When AgIrTe4 [P2/m, No. 10] is calculated with r2SCAN+rVV10, the interband ε2 averaged over 800–2500 nm is 27.

We ran DFT-r2SCAN on HoCoGe2 [Cmcm, No. 63] and found that its interband ε2 averaged over 800–2500 nm is 23.

We ran DFT-r2SCAN on V2Co2Pt [P4/mbm, No. 127] and found that its interband ε2 averaged over 800–2500 nm is 47.

We ran DFT-r2SCAN on Fe5Rh [P4/mmm, No. 123] and found that its interband ε2 averaged over 800–2500 nm is 32.

When HfZrC [P3m1, No. 156] is calculated with DFT-r2SCAN, the interband ε2 averaged over 800–2500 nm is 23.

We ran DFT-r2SCAN on Sc3Ir5Si2 [P4/mbm] and found that its interband ε2 averaged over 800–2500 nm is 16.

When Ag3Al [I4/mmm, No. 139] is calculated with DFT-r2SCAN, the interband ε2 averaged over 800–2500 nm is 9.1.

When SrSc2Pt9 [R-3m, No. 166] is calculated with DFT-r2SCAN, the interband ε2 averaged over 800–2500 nm is 50.